Calculated properties

Task: estimate the r2SCAN result for PuPtHg (space group Cmcm).
Answer: electronic DOS at the Fermi energy 0.64 per eV per atom

Q: What does r2SCAN give for Ca2CuAl4Ge2 (space group I4/mmm)?
A: The electronic DOS at the Fermi energy is 0.31 per eV per atom.

Q: What does r2SCAN give for NbRuAs (space group P-62m)?
A: The electronic DOS at the Fermi energy is 0.75 per eV per atom.

Task: estimate the r2SCAN result for NdNiGe2 (space group Cmcm).
Answer: electronic DOS at the Fermi energy 0.42 per eV per atom

Task: estimate the r2SCAN result for ordered TiIrGa0.5Al0.5 (space group P-6m2).
Answer: electronic DOS at the Fermi energy 0.40 per eV per atom

Q: What does r2SCAN give for Zr2Pd3In (space group P-3m1)?
A: The electronic DOS at the Fermi energy is 0.62 per eV per atom.

Q: What does r2SCAN give for Ca2Pt (space group P-62m)?
A: The electronic DOS at the Fermi energy is 0.38 per eV per atom.

Task: estimate the r2SCAN result for Hf6Rh5Zn (space group Immm).
Answer: electronic DOS at the Fermi energy 0.74 per eV per atom